First-principles data

According to HSE06 + SOC, electrons in Nb2SbO7F (Cmmm) has a peak relaxation-time-normalized power factor at 300 K with S at least 100 μV K⁻¹ in absolute value of 2.6 ×10¹⁰ W/(m K² s).

According to r2SCAN + SOC, holes in BaYAuSe3 (Cmcm) has a peak relaxation-time-normalized power factor at 300 K with S at least 100 μV K⁻¹ in absolute value of 3.3 ×10¹⁰ W/(m K² s).

At the r2SCAN level, the lanthanum platinum germanide La2Pt3Ge (Pmm2) shows a reflectance (λ = 450 nm) of 43 %, a reflectance (λ = 550 nm) of 48 %, a reflectance (λ = 633 nm) of 52 % and a reflectance (λ = 650 nm) of 52 %.

At the r2SCAN level, the La-Co-Rh-Sn compound LaCoRhSn2 (P4/nmm) shows a net magnetization of 0.00 μB per atom.

At the r2SCAN+rVV10 level, Ag2Pd3Zn (P4/mmm) shows a formation energy per atom of -0.28 eV/atom.

At the r2SCAN level, the silver magnesium gallium selenide AgMg2GaSe4 (I-42m) (remark: without LO-TO splitting) shows an ω_max(Γ) of 282 cm⁻¹.

According to AM05, Mg3Sc2Rh (P4/mmm) has a formation energy per atom of -0.35 eV/atom.

According to r2SCAN + SOC, electrons in Nd2Ti2O5S2 (I4/mmm) (remark: The undoped crystal's own electrons and holes change the coefficient by 10 μV/K or more up to 10¹⁸ per cm³ at 900 K, and the second set's often at heavier doping and lower temperature too. Those values hang on the gap, and on giving electrons and holes the same relaxation time. r2SCAN usually makes a gap too narrow. In the DFT code and without spin-orbit coupling, HSE06 gives these bands a gap of 2.02 eV) has a maximum PF/τ at 300 K of 9.5 ×10¹⁰ W/(m K² s), a maximum PF/τ at 600 K of 18 ×10¹⁰ W/(m K² s) and a maximum PF/τ at 900 K of 26 ×10¹⁰ W/(m K² s).